Calculated properties

| Compound | Symmetry | Case | Method | Remark | Result |
|---|---|---|---|---|---|
| VGe2 | I4/mmm | - | DFT (r2SCAN) | metallic, and in good metals electrons carry most of the heat | electronic thermal conductivity LσT at room temperature (Wiedemann–Franz) 52 W m-1 K-1; ratio of bulk modulus to shear modulus 1.26; longitudinal sound velocity v_L 6.31 km s⁻¹; speed of sound (transverse waves) 3.92 km s⁻¹; average sound velocity 4.32 km s⁻¹; θ_Debye 527 K; κ_L,min 1.3 W m-1 K-1 |
| ordered AgBr1.5Cl0.5 | Pm | - | r2SCAN+rVV10 | - | total magnetic moment per atom 0.0 Bohr magnetons per atom |
| BiSbS3 | Pnma | neutral Bi vacancy, Bi-rich | r2SCAN+rVV10 | - | formation energy before relaxation 4.62 eV; change in net magnetisation 1 μ_B |
| Y3PdAg2 | P4/mmm | - | DFT (PBEsol) | - | bulk modulus K 83 GPa |
| HfGeMoO6 | P42nm | - | r2SCAN+U | - | ΔE to next VB (same spin) 0.00 eV |
| RbNa2 | P63/mmc | - | DFT (r2SCAN) | - | total magnetic moment per atom 0.0 Bohr magnetons per atom |
| Au5Si3 | P4/mmm | - | MACE-MPA-0 (machine-learned potential) | - | lowest zone-center optical phonon frequency (negative if imaginary) -111.3 cm^-1 |
| La2Pd3Zn4In | P-4m2 | - | DFT (r2SCAN) | - | abs. cross section per particle volume (small sphere in water, 400–700 nm) 24 μm²/μm³; abs. cross section per particle volume (small sphere in water, 700–1350 nm) 4.5 μm²/μm³ |
| Y3Ru2In | P4/mmm | - | DFT (r2SCAN) | - | atomic volume 22 Å³ per atom |
| 2H-SiC | P63mc | hole carriers | PBEsol on HSE06 bands + SOC | - | 300 K effective mass for conductivity in the a direction 1.1 m_e; conductivity effective mass m*_σ along c (T = 300 K) 1.4 m_e |
| Cr2O5 | Pmmn | - | r2SCAN+U+rVV10 | - | m_h* (DOS) 15 m_e; valence-band effective DOS at room temperature 1.5e+21 cm^-3; ΔE to next VB (same spin) 0.00 eV |
| La2O2Br | I4/mmm | - | r2SCAN+rVV10 | - | bulk modulus K 67 GPa |
| ordered PtS0.5Se0.5 | P-4m2 | -3% [110] uniaxial strain, lateral dimensions fixed | DFT (r2SCAN) | - | lowest zone-center optical phonon frequency (negative if imaginary) 99.36 cm^-1 |
| monolayer MoSe2 on Ni(111) | - | - | r2SCAN+rVV10 with HSE06 band edges | this method failed a lab check: a barrier's change between two contacts, against spectra | n-type SBH 0.796 eV; p-type SBH 1.01 eV |
| TiTa4 | R-3m | - | DFT (r2SCAN) | - | total magnetic moment per atom 0.1 Bohr magnetons per atom |
| HfSnSe3 | P21/m | - | r2SCAN+rVV10 | - | formation energy -1.0 eV/atom |